{"compound": "Ir6Ni5", "space_group": "P-1", "method": "r2SCAN", "cell volume V [Å³]": 139.5, "number of formula units Z": 1}
{"compound": "BiMgSeS", "space_group": "R3m", "method": "r2SCAN", "unit cell volume (hexagonal axes) [Å³]": 276.0, "number of formula units Z": 3}
{"compound": "MgZn3Se4", "space_group": "Cc", "method": "r2SCAN", "cell volume V (32 atoms) [Å³]": 755.9}
{"compound": "CeI2Br", "space_group": "P2_1/m", "method": "r2SCAN+U", "cell volume V (Z = 2) [Å³]": 297.0}
{"compound": "NiCaGeSi2", "space_group": "I4mm", "method": "PET-OMat-S (machine-learned potential)", "volume of the unit cell [Å³]": 169.7, "number of atoms in the cell": 10}
{"compound": "Rb2TiO3", "space_group": "I4mm", "method": "r2SCAN", "unit cell volume (12 atoms) [Å³]": 215.5}
{"compound": "Bi12Ir4Sr", "space_group": "Im-3", "method": "r2SCAN+rVV10", "volume of the conventional unit cell (Z = 2) [Å³]": 932.3}
{"compound": "PtTeBr2", "space_group": "P21/m", "method": "r2SCAN+rVV10+SOC", "conventional cell volume [Å³]": 228.9, "number of atoms in the cell": 8}
{"compound": "CdKCs2F6", "space_group": "C2/m", "method": "r2SCAN", "remark": "doubtful", "conventional cell volume (Z = 2) [Å³]": 400.6}
{"compound": "MoBa2S4", "space_group": "I4/mmm", "method": "PBEsol", "conventional cell volume [Å³]": 337.4, "number of formula units Z": 2, "volume per atom [Å³]": 24.10}
{"compound": "BaSe3", "space_group": "Cmcm", "method": "optB86b-vdW", "cell volume [Å³]": 519.4, "number of atoms in the cell": 16}
{"compound": "Ga4SeS3", "space_group": "Pm", "method": "MACE-MPA-0+D3(BJ) (machine-learned potential)", "cell volume [Å³]": 182.8, "number of formula units Z": 1}
{"compound": "ZrBiO4", "space_group": "P2/c", "method": "r2SCAN", "cell volume (Z = 4) [Å³]": 328.8, "volume per atom [Å³]": 13.70}
{"compound": "AlScCa3Sb4", "space_group": "R3c", "method": "r2SCAN+rVV10", "unit cell volume (hexagonal axes) [Å³]": 6268, "number of formula units Z": 24}
{"compound": "cubic Laves phase LaAl2", "space_group": "Fd-3m", "method": "PBEsol", "unit-cell volume (Z = 8) [Å³]": 523.7, "volume per atom [Å³]": 21.82}
{"compound": "TiFeBiPbO6", "space_group": "Imm2", "method": "r2SCAN+U", "unit cell volume (20 atoms) [Å³]": 267.2, "volume per atom [Å³]": 13.36}
{"compound": "CdRbP", "space_group": "P6_3/mmc", "method": "PBEsol", "unit cell volume [Å³]": 175.5, "number of atoms in the cell": 6}
{"compound": "RuCoSb4", "space_group": "C2/m", "method": "r2SCAN", "cell volume [Å³]": 498.7, "number of formula units Z": 4}
{"compound": "SnGeAs2", "space_group": "I-42d", "method": "WC", "unit cell volume (16 atoms) [Å³]": 394.9}
{"compound": "MgLiH3", "space_group": "R-3", "method": "HSE06", "volume of the unit cell (hexagonal axes, 30 atoms) [Å³]": 284.4}
{"compound": "VCuLiO4", "space_group": "Imma", "method": "r2SCAN+U", "unit cell volume [Å³]": 283.6, "number of atoms in the cell": 28}
{"compound": "Al2PSb", "space_group": "P3m1", "method": "PET-OMAD-S (machine-learned potential)", "cell volume V (4 atoms) [Å³]": 97.85}
{"compound": "Eu2H3Cl", "space_group": "P-3m1", "method": "PBEsol", "unit cell volume (Z = 1) [Å³]": 88.06}
{"compound": "BiRbPo2", "space_group": "R-3m", "method": "r2SCAN+rVV10", "volume of the conventional unit cell (hexagonal axes, Z = 3) [Å³]": 490.7, "volume per atom [Å³]": 40.89}
{"compound": "ZnMg2SSe2", "space_group": "Cmc2_1", "method": "PET-OMat-S (machine-learned potential)", "volume of the unit cell (Z = 4) [Å³]": 588.1}
{"compound": "β-BeO", "method": "PBEsol", "cell volume V [Å³]": 57.19, "number of formula units Z": 4, "volume per atom [Å³]": 7.149}
{"compound": "Ag6AsPO6", "space_group": "R3", "method": "r2SCAN", "unit cell volume (hexagonal axes, 42 atoms) [Å³]": 583.3}
{"compound": "CoSn2", "space_group": "I4/mcm", "method": "r2SCAN+rVV10", "unit cell volume (12 atoms) [Å³]": 213.5}
{"compound": "PtFeMnTi", "space_group": "Pmmm", "method": "CHGNet 0.3.0 (machine-learned potential)", "cell volume [Å³]": 54.86, "number of formula units Z": 1, "volume per atom [Å³]": 13.72}
{"compound": "cubic diamond (C)", "method": "r2SCAN+rVV10", "volume of the unit cell [Å³]": 45.10, "number of atoms in the cell": 8}
{"compound": "Nb7Ti8La8Ba12SbO60", "space_group": "P3m1", "method": "r2SCAN", "unit-cell volume (Z = 1) [Å³]": 1290}
{"compound": "ZnPt5Ni2Y2", "space_group": "P4/mbm", "method": "r2SCAN", "volume of the conventional unit cell (20 atoms) [Å³]": 325.6}